We ran r2SCAN on Mg2Pd3Sb2 (R3m) and found that its interband ε2 (3 eV) is 11 and its interband ε2 (5 eV) is 6.8.

When LaPt4Sn (F-43m) is calculated with r2SCAN, the interband ε2 (3 eV) is 16 and the interband ε2 (5 eV) is 8.6.

When La2RhPd3Ge4 (P-4m2) is calculated with r2SCAN, the interband ε2 (3 eV) is 7.3 and the interband ε2 (5 eV) is 7.8.

When FLa4N3 (Cmmm) is calculated with r2SCAN, the interband ε2 (3 eV) is 2.2 and the interband ε2 (5 eV) is 5.0.

When Sc6PtCu5 (Cmmm) is calculated with r2SCAN, the interband ε2 (3 eV) is 6.9 and the interband ε2 (5 eV) is 9.4.

When double perovskite Ba2O6OsZn is calculated with r2SCAN, the interband ε2 (3 eV) is 5.2 and the interband ε2 (5 eV) is 0.63.

We ran r2SCAN on In7La3Ni2 (Cmmm) and found that its interband ε2 (3 eV) is 10 and its interband ε2 (5 eV) is 8.4.

When CrMn2Zn (P4/mmm) is calculated with r2SCAN, the interband ε2 (3 eV) is 13 and the interband ε2 (5 eV) is 7.9.